Formula & Space group & Functional & Result \\
\hline
Ti$_2$Mo$_4$CoAl & R$\bar{3}$m, #166 & r²SCAN & unit cell volume (hexagonal axes, Z = 3) 362.4 Å³ \\
ordered Hg$_{0.25}$Zn$_{0.75}$Se & Amm2, #38 & r²SCAN & unit cell volume (16 atoms) 389.1 Å³ \\
HfMn$_2$ & P6$_3$/mmc, #194 & SevenNet-0 (machine-learned potential) & unit-cell volume (Z = 4) 169.6 Å³ \\
stannite Cu$_2$CdSnSe$_4$ & I$\bar{4}$2m, #121 & optB86b-vdW & unit cell volume 396.6 Å³; number of atoms in the cell 16 \\
K2Cd2TeO6 & C2/m & r²SCAN & cell volume (22 atoms) 345.8 Å³ \\
Bi$_{12}$ZnO$_{20}$ & I23, #197 & r²SCAN & cell volume (66 atoms) 1027 Å³; volume per atom 15.56 Å³ \\
Sc2NbB6 & P6/mmm & r²SCAN & unit cell volume (9 atoms) 86.55 Å³ \\
BaSi3P2S4 & P1 & r²SCAN+rVV10 & volume of the unit cell (Z = 1) 221.6 Å³ \\
KGaSb$_4$ & Pnma, #62 & r²SCAN+rVV10 & conventional cell volume (24 atoms) 778.8 Å³; volume per atom 32.45 Å³ \\
CdSnS$_2$ & C2/m, #12 & GGA-PBEsol & cell volume V (Z = 4) 347.1 Å³ \\
Mo$_3$GeSi$_5$ & P$\bar{4}$m2, #115 & r²SCAN & unit cell volume 490.7 Å³; number of formula units Z 4; volume per atom 13.63 Å³ \\
C14 Laves phase DyMg$_2$ & - & r²SCAN & cell volume V (Z = 4) 309.1 Å³ \\
FePd$_3$ & I4/mmm, #139 & MACE-MPA-0 (machine-learned potential) & unit cell volume (8 atoms) 118.0 Å³ \\
ScTlSe$_2$ & R$\bar{3}$m, #166 & GGA-PBE & volume of the unit cell (hexagonal axes, Z = 3) 321.2 Å³; volume per atom 26.77 Å³ \\
ZnAgCu & I4mm & r²SCAN & volume of the unit cell 84.47 Å³; number of atoms in the cell 6 \\
Co$_2$NiSi$_3$ & C2/m, #12 & HISS+SOC & unit cell volume 127.0 Å³; number of formula units Z 2 \\
Zr$_3$Ge$_3$N$_8$ & R3, #146 & r²SCAN+rVV10 & unit-cell volume (hexagonal axes) 530.7 Å³; number of formula units Z 3; volume per atom 12.64 Å³ \\
Mg$_3$SnTaN$_5$ & C2/m, #12 & r²SCAN & volume of the conventional unit cell (40 atoms) 430.4 Å³; volume per atom 10.76 Å³ \\
W6IrNi & Pm-3 & HSE & volume of the unit cell 120.1 Å³; number of formula units Z 1 \\
Ti$_4$CoPd & P4/mmm, #123 & MACE-MPA-0 (machine-learned potential) & conventional cell volume 91.47 Å³; number of formula units Z 1 \\
NaLiTa$_2$O$_6$ & R3, #146 & GGA-PBEsol & cell volume (hexagonal axes) 340.0 Å³; number of formula units Z 3 \\
MgCd & Pmma & r²SCAN & unit cell volume 83.52 Å³; number of formula units Z 2; volume per atom 20.88 Å³ \\
Sr2LaSbO6 & Pn-3 & r²SCAN & unit cell volume 613.2 Å³; number of formula units Z 4; volume per atom 15.33 Å³ \\
Cu2CoSnSe4 & C2 & GGA-PBEsol & unit cell volume 355.6 Å³; number of atoms in the cell 16; volume per atom 22.23 Å³ \\